GGA-PBE run on YScTa2O8 (P2, no. 3) finished: cell volume (12 atoms) = 148.5 Å³
r2SCAN meta-GGA run on Al3Cu2Ni (Imma, no. 74) finished: cell volume = 347.1 Å³, number of formula units Z = 4, volume per atom = 14.46 Å³
GGA-PBEsol run on Hg2Zn4TeSSe4 (C2, no. 5) finished: cell volume = 591.3 Å³, number of formula units Z = 2
r2SCAN+D4 run on MgCd3Zn2S6 (P31m, no. 157) finished: cell volume = 272.1 Å³, number of formula units Z = 1
MEAM (force field) run on CoPt3 (P4/mmm, no. 123) finished: cell volume (4 atoms) = 57.11 Å³
HSE06 hybrid DFT run on SrGd11Cu3ThO24 (P1, no. 1) finished: cell volume = 559.2 Å³, number of atoms in the cell = 40
r2SCAN meta-GGA run on V2AuAl (I4/mmm, no. 139) finished: cell volume (8 atoms) = 114.8 Å³
r2SCAN+rVV10 run on AsTeS5 (P1, no. 1) finished: cell volume = 408.7 Å³, number of formula units Z = 2
GGA-PBEsol run on RaBiSbO6 (C2, no. 5) finished: cell volume = 309.1 Å³, number of formula units Z = 2
r2SCAN meta-GGA run on SrV3In5 (P6/mmm, no. 191) finished: cell volume = 207.0 Å³, number of formula units Z = 1
PET-OMat-S (machine-learned potential) run on FeRh4Ge3 (P4/mmm) finished: cell volume (8 atoms) = 113.9 Å³
r2SCAN meta-GGA run on Sc3Zr2N5 (C2/m, no. 12) finished: cell volume = 465.2 Å³, number of atoms in the cell = 40
GGA-PBEsol run on MgInCl3 (Pm-3m, no. 221) finished: cell volume = 119.5 Å³, number of atoms in the cell = 5
r2SCAN meta-GGA run on LiBrF4 (C2/c) finished: cell volume (Z = 4) = 335.8 Å³
r2SCAN+rVV10 run on Hg2GeS2 (P-4m2, no. 115) finished: cell volume = 123.8 Å³, number of formula units Z = 1
optB88-vdW run on RbKCa2Sb2 (P4mm, no. 99) finished: cell volume = 237.3 Å³, number of atoms in the cell = 6
GGA-PBEsol run on Mg2TaPt4Si3 (P-4m2) finished: cell volume (10 atoms) = 167.3 Å³
r2SCAN meta-GGA run on AuZn (P2_13, no. 198) finished: cell volume (8 atoms) = 127.0 Å³, volume per atom = 15.87 Å³
rev-vdW-DF2 run on SnWO5 (Pmc2_1, no. 26) finished: cell volume (Z = 2) = 217.6 Å³
DFT-LDA run on Sn2Pb2CGe3 (Pmm2, no. 25) finished: cell volume (8 atoms) = 198.6 Å³
HSE06 hybrid DFT run on Ac2HfN2Te2 (I4/mmm, no. 139) finished: cell volume (Z = 2) = 333.4 Å³
GGA-PBEsol run on La6GeSe5 (C2/m, no. 12) finished: cell volume = 665.8 Å³, number of formula units Z = 2
SevenNet-l3i5 (machine-learned potential) run on Al2BiAs (P-4m2) finished: cell volume (4 atoms) = 115.8 Å³
PET-OMat-S (machine-learned potential) run on YAgO3 (P6_3cm, no. 185) finished: cell volume = 420.9 Å³, number of atoms in the cell = 30